Simulation summary

## In<sub>4</sub>AsSb<sub>3</sub> [R3m]
PBEsol results
unit cell volume (hexagonal axes): 791.9 Å³
number of formula units Z: 3

## Hf<sub>2</sub>TaWCr<sub>8</sub> [P-4m2]
PBEsol results
unit cell volume: 164.0 Å³
number of atoms in the cell: 12